Q: What does DFT (r2SCAN) give for a neutral Y vacancy in pyrochlore Y2Ti2O7 (space group Fd-3m) (Y-rich)?
A: The E_f (unrelaxed) is 15.55 eV and the change in net magnetisation is 1 μ_B.

Task: estimate the DFT (r2SCAN) result for a neutral ruthenium vacancy (Vac_Ru) in Zr₂V₃Ru (space group P6₃/mmc) (μ_Ru at the Ru-rich limit).
Answer: E_f (unrelaxed) 4.60 eV and change in net magnetisation 2.2 μ_B